Calculated properties

monoclinic Cd2Sn2AsP3 (C2) by r2SCAN + SOC (remark: The undoped crystal's own electrons and holes change the coefficient by 10 μV/K or more up to 10¹⁸ per cm³ at 900 K, and the second set's often at heavier doping and lower temperature too. Those values hang on the gap, and on giving electrons and holes the same relaxation time. r2SCAN usually makes a gap too narrow. HSE06 gives these bands a gap of 0.99 eV) => intrinsic charge-carrier density (n_i, 600 K) 1.9e+16 cm^-3, intrinsic charge-carrier density (n_i, 900 K) 3.2e+17 cm^-3
LiP5 (Pna21) by HSE06 + SOC => intrinsic charge-carrier density (n_i, 900 K) 9e+14 cm^-3
orthorhombic CaTiS3 (Pnma) by HSE06 + SOC => intrinsic charge-carrier density (n_i, 600 K) 4.2e+15 cm^-3, intrinsic charge-carrier density (n_i, 900 K) 2.4e+17 cm^-3
monoclinic Ag2Ga2Se3S (C2) by r2SCAN + SOC (remark: The undoped crystal's own electrons and holes change the coefficient by 10 μV/K or more up to 10¹⁸ per cm³ at 900 K, and the second set's often at heavier doping and lower temperature too. Those values hang on the gap, and on giving electrons and holes the same relaxation time. r2SCAN usually makes a gap too narrow. HSE06 gives these bands a gap of 1.61 eV) => intrinsic charge-carrier density (n_i, 600 K) 7.5e+14 cm^-3, intrinsic charge-carrier density (n_i, 900 K) 5.4e+16 cm^-3
CuAu-ordered CuAlSe2 by r2SCAN + SOC => intrinsic charge-carrier density (n_i, 900 K) 3.6e+15 cm^-3
AgCuCdSiTe4 (I-4) by r2SCAN + SOC (remark: The undoped crystal's own electrons and holes change the coefficient by 10 μV/K or more up to 10¹⁸ per cm³ at 600 K and up to 10¹⁹ at 900 K, and the second set's often at heavier doping and lower temperature too. Those values, of which some even have their sign reversed, hang on the gap, and on giving electrons and holes the same relaxation time. r2SCAN usually makes a gap too narrow. HSE06 gives these bands a gap of 0.96 eV) => intrinsic charge-carrier density (n_i, 300 K) 1.8e+14 cm^-3, intrinsic charge-carrier density (n_i, 600 K) 1.1e+17 cm^-3, intrinsic charge-carrier density (n_i, 900 K) 1.4e+18 cm^-3
monoclinic Cd2Zn2Te3Se (C2) by HSE06 + SOC => intrinsic charge-carrier density (n_i, 900 K) 1.1e+15 cm^-3
orthorhombic Cd4TeSe3 (Pmm2) by HSE06 + SOC => intrinsic charge-carrier density (n_i, 600 K) 1.6e+14 cm^-3, intrinsic charge-carrier density (n_i, 900 K) 1.4e+16 cm^-3
orthorhombic Ba2Ge (Pnma) by HSE06 + SOC => intrinsic charge-carrier density (n_i, 300 K) 1.3e+16 cm^-3, intrinsic charge-carrier density (n_i, 600 K) 1e+18 cm^-3, intrinsic charge-carrier density (n_i, 900 K) 7.1e+18 cm^-3
triclinic CaP3 (P-1) by r2SCAN + SOC (remark: The undoped crystal's own electrons and holes change the coefficient by 10 μV/K or more up to 10¹⁹ per cm³ at 300 K, up to 10²⁰ at 600 K and up to 10²⁰ at 900 K, and the second set's often at heavier doping and lower temperature too. Those values, of which some even have their sign reversed, hang on the gap, and on giving electrons and holes the same relaxation time. r2SCAN usually makes a gap too narrow. HSE06 gives these bands a gap of 0.33 eV) => intrinsic charge-carrier density (n_i, 300 K) 3.3e+18 cm^-3, intrinsic charge-carrier density (n_i, 600 K) 1.2e+19 cm^-3, intrinsic charge-carrier density (n_i, 900 K) 2.6e+19 cm^-3
AsSeS (P21) by HSE06 + SOC => intrinsic charge-carrier density (n_i, 900 K) 1.8e+15 cm^-3
monoclinic Ag6Te2Se (C2/m) by HSE06 + SOC => intrinsic charge-carrier density (n_i, 300 K) 5e+17 cm^-3, intrinsic charge-carrier density (n_i, 600 K) 3.8e+18 cm^-3, intrinsic charge-carrier density (n_i, 900 K) 1e+19 cm^-3